First-principles data

C2H8AgAsF6N2 in Pnma by r2SCAN+rVV10 shifted to the HSE06 gap => refractive index at 589 nm (along a) 1.54, refractive index at 589 nm (along b) 1.56, refractive index at 589 nm (along c) 1.55
B20 rhenium monosilicide by r2SCAN meta-GGA => electrons per atom (filled shells, Re 5d) 6.2, band centre from the Fermi level (filled shells, Re 5d) -3.38 eV, electrons per atom (filled shells, Si 3p) 2.7, band centre from the Fermi level (filled shells, Si 3p) -5.01 eV